At the r2SCAN+rVV10 level, monoclinic AgAuSiSe3 in P21/c, #14 shows a volume of the unit cell of 626.2 Å³ and a number of atoms in the cell of 24. At the r2SCAN+rVV10 level, MoO(PO4) in P4/n shows a volume of the unit cell of 159.2 Å³ and a number of formula units Z of 2. At the MACE-MPA-0 (machine-learned potential) level, monoclinic Ru3OsP2O10 in C2/m, #12 shows a volume of the unit cell of 371.9 Å³, a number of atoms in the cell of 32 and a volume per atom of 11.62 Å³. At the DFT (PBE) level, orthorhombic TaNb3P4 in Cmmm, #65 shows a volume of the unit cell of 260.3 Å³, a number of formula units Z of 2 and a volume per atom of 16.27 Å³. According to DFT (PBEsol), Cu2Sb-type manganese aluminum germanide has a volume of the unit cell (Z = 2) of 86.82 Å³. According to DFT (r2SCAN), triclinic ZnSc2SeTe3 in P1, #1 has a volume of the unit cell (7 atoms) of 235.0 Å³. According to r2SCAN+rVV10, monoclinic Mo4TeSSe6 in Cm, #8 has a volume of the unit cell (24 atoms) of 502.0 Å³ and a volume per atom of 20.92 Å³. At the DFT (r2SCAN) level, orthorhombic Sc3Hg4Si in Immm, #71 shows a volume of the unit cell (16 atoms) of 349.9 Å³ and a volume per atom of 21.87 Å³. According to optB88-vdW, LaZnSi in P-6m2 has a volume of the unit cell of 68.94 Å³ and a number of atoms in the cell of 3. According to DFT (r2SCAN), hexagonal Th2MnSi3 in P6/mmm, #191 has a volume of the unit cell (12 atoms) of 246.8 Å³. At the DFT (r2SCAN) level, tetragonal LuCuAs2 in P4/nmm, #129 shows a volume of the unit cell of 143.4 Å³, a number of atoms in the cell of 8 and a volume per atom of 17.93 Å³. At the r2SCAN+U level, tetragonal LiMnCrF6 in P-421m, #113 shows a volume of the unit cell of 205.6 Å³ and a number of formula units Z of 2. At the PBE+D3(BJ) level, ZrSSe in P3m1 shows a volume of the unit cell (Z = 1) of 69.26 Å³. According to rVV10, CdHgTe2 in P21/c has a volume of the unit cell of 548.0 Å³ and a number of atoms in the cell of 16. According to SevenNet-l3i5 (machine-learned potential), orthorhombic LiSi2Sb3 in Imm2, #44 has a volume of the unit cell (12 atoms) of 333.5 Å³. According to DFT (PBE), zinc-blende InSb in F-43m has a volume of the unit cell of 289.6 Å³ and a number of atoms in the cell of 8. At the DFT (PBEsol) level, trigonal Ga6P5N in P31m, #157 shows a volume of the unit cell (12 atoms) of 220.1 Å³. According to r2SCAN+rVV10, trigonal As2Te in P-3m1, #164 has a volume of the unit cell of 224.4 Å³, a number of atoms in the cell of 9 and a volume per atom of 24.93 Å³. According to BEEF-vdW, tetragonal TaOsRh2 in P4/mmm, #123 has a volume of the unit cell (4 atoms) of 60.00 Å³ and a volume per atom of 15.00 Å³. According to DFT (r2SCAN), orthorhombic Y3AsS2 in Immm, #71 has a volume of the unit cell of 267.9 Å³, a number of atoms in the cell of 12 and a volume per atom of 22.33 Å³. According to DFT (PBEsol), ScAuPd in P4/mmm has a volume of the unit cell of 102.7 Å³ and a number of formula units Z of 2. According to r2SCAN+U+rVV10, trigonal MnV3Cl8 in P-3m1, #164 has a volume of the unit cell (Z = 1) of 262.2 Å³. According to rigid-ion Morse (force field), alpha-lithium aluminate in R-3m, #166 has a volume of the unit cell (hexagonal axes, Z = 3) of 95.34 Å³ and a volume per atom of 7.945 Å³. At the r2SCAN+U+rVV10 level, CoReO4 in Cmmm shows a volume of the unit cell (12 atoms) of 128.2 Å³ and a volume per atom of 10.68 Å³. According to PET-OMat-S (machine-learned potential), orthorhombic Mn2FeCo in Immm, #71 has a volume of the unit cell of 89.36 Å³ and a number of atoms in the cell of 8. At the hybrid DFT (HSE06) level, trigonal Zr6C in P-31m, #162 shows a volume of the unit cell (Z = 1) of 148.4 Å³. According to r2SCAN+rVV10, monoclinic Sr4GeTeBr2 in P2/m, #10 has a volume of the unit cell of 278.8 Å³ and a number of atoms in the cell of 8. At the vdW-DF-cx level, RbSnF3 in R-3 shows a volume of the unit cell (hexagonal axes, Z = 6) of 636.3 Å³ and a volume per atom of 21.21 Å³. According to DFT (PBEsol), rhombohedral Sc6TeS12 in R-3, #148 has a volume of the unit cell (hexagonal axes, 57 atoms) of 1154 Å³. According to DFT (r2SCAN), monoclinic Na2Pd5P3 in C2/c, #15 has a volume of the unit cell (Z = 4) of 680.0 Å³. At the MEAM (force field) level, Fe3Ni5 in Pmm2 shows a volume of the unit cell of 90.96 Å³ and a number of atoms in the cell of 8. At the PET-OMAD-S (machine-learned potential) level, B2 iron monosilicide shows a volume of the unit cell (Z = 1) of 20.41 Å³.